Computed values

Compound  Symmetry  Functional  Magnetic hardness parameter κ  Upper bound on (BH)_max [kJ/m³]  Total spin magnetisation (μ₀M_spin) [T]
Ni$_2$Rh$_4$Zn  C2/m  r²SCAN with spin–orbit coupling  1.29  44  0.47
Zr$_3$Co$_2$Rh  Cmmm  r²SCAN with spin–orbit coupling  0.64  19  0.31